Calculations on Sr3MgIn in Cmcm with DFT-r2SCAN yield a C44 of 18.5 GPa, a C55 of 10.5 GPa and a C66 of 19.0 GPa.

Calculations on YCu2F6 in C2/m with DFT-r2SCAN yield a C11 of 72.5 GPa, a C12 of 26.0 GPa, a C13 of 58.7 GPa, a C22 of 158 GPa, a C23 of 55.7 GPa and a C33 of 122 GPa.

Calculations on CaScAu₄Zn₂ in R3̄m with DFT-r2SCAN yield a C11 of 142 GPa, a C12 of 83.5 GPa, a C13 of 58.2 GPa, a C33 of 65.9 GPa, a C44 of 28.9 GPa and a C14 of -16.4 GPa.

With r²SCAN+rVV10, we obtain for CaPO₃F·2H₂O in P1̄ a C11 of 96.1 GPa, a C12 of 26.3 GPa, a C13 of 49.8 GPa, a C22 of 74.3 GPa, a C23 of 23.3 GPa and a C33 of 74.3 GPa.

Calculations on CaAg₂ZnIn in Imm2 with DFT-r2SCAN yield a C44 of 21.0 GPa, a C55 of 25.2 GPa and a C66 of 24.3 GPa.

Calculations on NbRu₃ in P6₃/mmc with DFT-r2SCAN yield a C11 of 384 GPa, a C12 of 253 GPa, a C13 of 207 GPa, a C33 of 482 GPa and a C44 of 111 GPa.

With DFT-r2SCAN, we obtain for SrRh₂(P₂O₇)₂ in P1̄ a C24 of 17.7 GPa, a C25 of 17.7 GPa, a C26 of -16.5 GPa, a C34 of -7.8 GPa, a C35 of -4.1 GPa and a C36 of -17.5 GPa.

With DFT-r2SCAN, we obtain for AlNb₃(AsO₄)₆ in R3 a C15 of 1.6 GPa.

With DFT-r2SCAN, we obtain for LaAuAl₅ in P4/mmm a C11 of 170 GPa, a C12 of 22.7 GPa, a C13 of 41.4 GPa, a C33 of 166 GPa, a C44 of 40.9 GPa and a C66 of 46.7 GPa.

Calculations on Ca2Pt6Si3 in P-62m with DFT-r2SCAN yield a C11 of 203 GPa, a C12 of 118 GPa, a C13 of 117 GPa, a C33 of 214 GPa and a C44 of 53.2 GPa.

Calculations on Ca₃PtAu₂ in Cmmm with DFT-r2SCAN yield a C11 of 97.1 GPa, a C12 of 41.2 GPa, a C13 of 46.3 GPa, a C22 of 97.3 GPa, a C23 of 45.9 GPa and a C33 of 88.5 GPa.

With DFT-r2SCAN, we obtain for Ti2Pt3Cu3 in R32 a C11 of 251 GPa, a C12 of 123 GPa, a C13 of 147 GPa, a C33 of 306 GPa, a C44 of 57.1 GPa and a C14 of 15.3 GPa.

Calculations on La₄GePTe₂ in P2/m with r²SCAN+rVV10 yield a C46 of 20.5 GPa.

Calculations on FeAuO in Cm with DFT-r2SCAN yield a C11 of 73.0 GPa, a C12 of 31.7 GPa, a C13 of 36.8 GPa, a C23 of 60.7 GPa and a C33 of 119 GPa.

With DFT-r2SCAN, we obtain for Ti₂ReB₂ in P4/mbm a C11 of 564 GPa, a C12 of 122 GPa, a C13 of 137 GPa, a C33 of 454 GPa, a C44 of 212 GPa and a C66 of 202 GPa.

With DFT-r2SCAN, we obtain for SrYAl₆ in Pmm2 a C11 of 118 GPa, a C12 of 40.6 GPa, a C13 of 44.9 GPa, a C22 of 78.7 GPa, a C23 of 46.0 GPa and a C33 of 87.4 GPa.